At the PBEsol level, SrZn₅ (P6/mmm, #191) (in the unit cell of SrAg₅) shows a D(E) averaged from about 0.2 eV below to about 0.2 eV above E_F of 0.427 states/eV per atom, a polarization-averaged intraband plasma energy of 5.686 eV, a Drude ħω_p (ab-plane component) of 5.285 eV, an intraband plasma energy for polarisation parallel to the c axis of 6.414 eV, a product of resistivity and electron mean free path, averaged over directions of 13.23 10⁻¹⁶ Ω m² and a ρλ perpendicular to the c-axis of 14.88 10⁻¹⁶ Ω m².
According to r2SCAN, the (110) surface of TlBi (F-43m) (19.4 Å film) (remark: doubtful: the cells may differ in a second way, such as a distortion that only some of them made, so their differences needn't come from the stated change) has a D(E) averaged from about 0.2 eV below to about 0.2 eV above E_F of 0.160 states/eV per atom.